First-principles data

With DFT (r2SCAN), we obtain for rock-salt zirconium mononitride (space group Fm3̄m) (-2% (001) biaxial strain) a ρ(300 K) of 13 μΩ·cm. As measured, unstrained ZrN (Fm-3m) has a resistivity of 20 μΩ cm (ceramic).